{"formula": "trigonal SrCa2As2", "sg": "P-3m1", "xc": "r2SCAN+rVV10", "B/G": 1.74, "compressional wave velocity [km s⁻¹]": 4.56, "shear wave velocity [km s⁻¹]": 2.60, "average speed of sound [km s⁻¹]": 2.89, "Debye temperature T_D [K]": 276, "minimum lattice contribution to the thermal conductivity [W/(m K)]": 0.56}
{"formula": "orthorhombic Sr12Zn5In", "sg": "Immm", "xc": "r2SCAN", "remark": "metallic, and in good metals electrons carry most of the heat", "B/G": 1.66, "compressional wave velocity [km s⁻¹]": 3.14, "shear wave velocity [km s⁻¹]": 1.81, "average speed of sound [km s⁻¹]": 2.01, "Debye temperature T_D [K]": 178, "minimum lattice contribution to the thermal conductivity [W/(m K)]": 0.33}
{"formula": "Ca2MgBiSb", "sg": "Cmc21", "xc": "r2SCAN+rVV10", "B/G": 1.49, "compressional wave velocity [km s⁻¹]": 3.79, "shear wave velocity [km s⁻¹]": 2.26, "average speed of sound [km s⁻¹]": 2.50, "Debye temperature T_D [K]": 239, "minimum lattice contribution to the thermal conductivity [W/(m K)]": 0.48}
{"formula": "tetragonal Ba6Fe8S15", "sg": "I4/m", "xc": "r2SCAN", "B/G": 1.98, "compressional wave velocity [km s⁻¹]": 4.25, "shear wave velocity [km s⁻¹]": 2.33, "average speed of sound [km s⁻¹]": 2.60, "Debye temperature T_D [K]": 271, "minimum lattice contribution to the thermal conductivity [W/(m K)]": 0.61}